Calculated properties

Th4PdPt3 (space group Pmm2, orthorhombic)
functional: r²SCAN
bare plasma frequency ω_pl: 4.50 eV
Fermi velocity v_F (rms): 5.63 ×10⁵ m/s
product of resistivity and mean free path: 14.5 ×10⁻¹⁶ Ω m²
minimum plasma frequency: 3.82 eV
max. plasma freq.: 4.90 eV
figure of merit ρλ along the optimal transport axis: 12.5 ×10⁻¹⁶ Ω m²

Ba4Pd4Si3 (space group C2/c, monoclinic)
functional: r²SCAN
Ba 5d partial density of states at the Fermi level per eV per Ba atom: 0.35
Pd 4d partial density of states at the Fermi level per eV per Pd atom: 0.18
Si 3p partial density of states at the Fermi level per eV per Si atom: 0.46

BiSb3Te6 (space group R-3m, rhombohedral), self-localized hole
functional: r²SCAN+rVV10
remark: no self-trapped carrier was found
polaron binding energy: 0.00 eV

GeTa5N4 (space group P-6m2, hexagonal)
functional: r²SCAN
magnetic moment per atom: 0.00 μB/atom

K6BrCl5 (space group C2/m, monoclinic)
functional: r²SCAN + spin-orbit coupling
spin-orbit splitting energy Δ_0 of the valence band: 0.30 eV
hole-band spin splitting: 0.00 meV
linear spin-splitting coefficient for holes: 0.00 eV Å
SOC-induced conduction-band spin splitting: 0.00 meV
spin-splitting strength α in the conduction band: 0.00 eV Å

MnPtAu2 (space group P4/mmm, tetragonal)
functional: r²SCAN
bare plasma frequency ω_pl: 4.57 eV
Fermi velocity v_F (rms): 8.23 ×10⁵ m/s
product of resistivity and mean free path: 20.3 ×10⁻¹⁶ Ω m²
minimum plasma frequency: 3.84 eV
max. plasma freq.: 4.90 eV
figure of merit ρλ along the optimal transport axis: 17.3 ×10⁻¹⁶ Ω m²

Ca3ZrSi2O9 (space group P21/c), F on O's site, site 4e at 0.34 0.61 0.02
functional: r²SCAN with HSE06 band edges
E_ZPL (hole capture, initial charge 0): 5.31 eV
reorganisation energy λ for hole capture by a centre of charge 0: 1.22 eV
average vibrational quantum for hole capture by a center of charge 0: 71 meV
lower-bound estimate of the Huang–Rhys parameter S for hole trapping in charge state 0: 17.2
classical hole capture barrier from the configuration coordinate diagram (initial charge 0): 3.43 eV
peak emission energy E_em for hole capture at charge 0 (if radiative): 4.09 eV

DyFe2Al (space group P-3m1)
functional: r²SCAN
remark: 4f moments left out
magnetic moment per atom: 1.07 μB/atom

C3H16F7N (space group P63, hexagonal)
functional: r²SCAN+rVV10
pressure coefficient of the band gap dE_g/dP: -70.0 meV/GPa
calculated ∂E_g/∂(ln V): 0.85 eV
calculated rate of change of the minimum vertical gap with the natural logarithm of volume: 0.89 eV
bulk modulus under hydrostatic loading: 12.2 GPa

AlMo (space group C2/m)
functional: EAM (force field)
remark: doubtful: it relaxed to a cell whose proportions differ from the given one's by over 8%
cell volume per atom: 16.7 Å³/atom

Zr5Ga(001) slab (space group Cmmm, orthorhombic), top layer 3 Zr, then Zr2Ga and, on the other side, top layer Zr2Ga, then 3 Zr
functional: r²SCAN
average surface energy: 1.63 J/m²
half the trace of the mean surface stress tensor (tensile positive): 2.5 N/m

GdLuY2RuBr5 (space group P42/nnm)
functional: r²SCAN
remark: the magnetic order is undecided
magnetic moment per atom: 0.00 μB/atom

ThCu4Al8 (space group I4/mmm, tetragonal)
functional: r²SCAN
ρλ product along the least favorable axis: 16.9 ×10⁻¹⁶ Ω m²

BaRuIrP2 (space group I-4m2, tetragonal)
functional: r²SCAN
ΔH_f: -1.07 eV atom⁻¹

hcp Ni(10-11) slab (space group P63/mmc, hexagonal), top layer Ni, then Ni
functional: r²SCAN
E_surf: 2.21 J/m²
measured: Ni (Fm-3m): mean surface energy 1.82 J/m²

RaPo (space group Fm-3m)
functional: r²SCAN+rVV10
E_hull: 0.0 meV atom⁻¹
cohesive energy (E_coh): 3.81 eV atom⁻¹
D_calc: 7.28 g/cm3
heat of formation with spin-orbit effects included: -1.666 eV atom⁻¹